Computed values

crystal & space group & case & method & remark & static dielectric constant κ \\
\hline
orthorhombic Cl1 Cu1 Hg1 Se1 & Pbam & - & DFT-r2SCAN & - & 13 \\
Sr3InCrO6 & R-3c & - & r2SCAN+U and HSE06 & - & 12 \\
tetragonal K1 Na1 Po1 & P4/nmm & - & DFT-PBEsol & doubtful & 10 \\
BaRaSe2 & P4/mmm & 1 + 1 superlattice & DFT-PBEsol & - & 14 \\
trigonal Eu1 Ir2 P2 & P3₂21 & - & r2SCAN and PBEsol+U & - & 50 \\
monoclinic La2 Nb1 O12 Ta2 Y1 & C2/c & - & HSEsol & - & 20 \\
orthorhombic Cd1 Mg1 S2 & Pmn2₁ & uniaxial strain ε = +2.4% along [001] & DFT-r2SCAN & - & 8 \\
BaGa2GeSe6 & P1 & - & r2SCAN and r2SCAN+rVV10 & - & 14 \\